Calculated properties

Task: estimate the HSE06 result for ScCu₂YTe₂Se₂ in R3m.
Answer: magnetic moment 0.00 μB/formula unit

Q: What does optB86b-vdW give for tetrahedrite Cu₁₂Sb₄S₁₃?
A: The magnetic moment is 0.00 μB/formula unit.

Q: What does HSEsol give for LiFeHfTiO6 in R3 (remark: another spin order may be lower)?
A: The magnetic moment is 5.0 μB/formula unit.

Q: What does r2SCAN give for Be₄BN₂ in R-3m?
A: The magnetic moment is 0.00 μB/formula unit.

Task: estimate the r2SCAN result for antiperovskite Co3SnC in Pm-3m.
Answer: magnetic moment 2.89 μB/formula unit

Task: estimate the r2SCAN+rVV10 result for the barium thorium sulfide Ba₃ThS₇ in Imm2.
Answer: magnetic moment 0.00 μB/formula unit

Task: estimate the r2SCAN result for the potassium lithium niobium oxide K₂LiNbO₄ in P2₁.
Answer: magnetic moment 0.00 μB/formula unit

Task: estimate the r2SCAN+D4 result for intermetallic Zr₃Rh₂IrBi₃ in Cc.
Answer: magnetic moment 0.00 μB/formula unit

Task: estimate the r2SCAN+rVV10 result for intermetallic Zr₂ReCu in Fm-3m.
Answer: magnetic moment 0.00 μB/formula unit

Q: What does r2SCAN+D4 give for PHF₂ in Pnma?
A: The magnetic moment is 0.00 μB/formula unit.

Q: What does r2SCAN give for intermetallic Ba₂SrIn₂ in P-3m1?
A: The magnetic moment is 0.00 μB/formula unit.

Q: What does r2SCAN give for the yttrium gallium oxide Y₄Ga₂O₉ in P2₁/c?
A: The magnetic moment is 0.00 μB/formula unit.

Task: estimate the PBE result for B2 ZnDy (remark: other calculations of this phase find no net moment).
Answer: magnetic moment 4.67 μB/formula unit

Task: estimate the HSE06 result for orthorhombic bismuth orthotantalate.
Answer: magnetic moment 0.00 μB/formula unit

Q: What does r2SCAN give for TaMnB in Pmma?
A: The magnetic moment is 0.29 μB/formula unit.

Q: What does r2SCAN+rVV10 give for Al₂ZnSiSe₂ in I-4m2?
A: The magnetic moment is 0.00 μB/formula unit.

Task: estimate the LDA result for Ni3Sn in R-3m (remark: another spin order may be lower).
Answer: magnetic moment 0.89 μB/formula unit

Q: What does PBEsol give for intermetallic LaCo₂Ga₉ in P6/mmm?
A: The magnetic moment is 0.00 μB/formula unit.

Task: estimate the r2SCAN result for the strontium lutetium sulfide SrLu₂S₄ in Pnma.
Answer: magnetic moment 0.00 μB/formula unit

Task: estimate the r2SCAN result for Ni8Pt8B in I4/mmm.
Answer: magnetic moment 9.15 μB/formula unit

Q: What does r2SCAN give for Cu5Ge2Se7 in C2?
A: The magnetic moment is 0.00 μB/formula unit.

Q: What does r2SCAN+rVV10 give for TlSb4F13 in I-4?
A: The magnetic moment is 0.00 μB/formula unit.

Task: estimate the PBEsol result for intermetallic Pt₁₂CuNi₂ in I4/m (remark: another spin order may be lower).
Answer: magnetic moment 1.64 μB/formula unit

Q: What does HSE06 give for CeNi2Al3 in P6/mmm?
A: The magnetic moment is 0.98 μB/formula unit.

Q: What does r2SCAN+U give for K2Fe3O2F7 in C2?
A: The magnetic moment is 0.00 μB/formula unit.

Q: What does r2SCAN give for intermetallic ScMg₄Ag₃In₂ in P4/mmm (remark: the magnetic order is undecided)?
A: The magnetic moment is 0.00 μB/formula unit.

Q: What does PBEsol give for NpPd2Ge2 in I4/mmm (remark: other calculations of this phase find no net moment)?
A: The magnetic moment is 3.87 μB/formula unit.

Q: What does r2SCAN+D4 give for Ni₃Si (trinickel silicide) in Pm-3m?
A: The magnetic moment is 0.00 μB/formula unit.

Q: What does r2SCAN+rVV10 give for CuAuTe in F-43m?
A: The magnetic moment is 0.00 μB/formula unit.

Task: estimate the r2SCAN result for the zinc hafnium nitride ZnHf₆N₃ in P2₁/m.
Answer: magnetic moment 0.00 μB/formula unit

Task: estimate the r2SCAN+rVV10 result for Sr₄Ta₄O₁₅ in Cm.
Answer: magnetic moment 0.00 μB/formula unit

Q: What does r2SCAN give for intermetallic Sc₂CoZn in Fm-3m?
A: The magnetic moment is 0.54 μB/formula unit.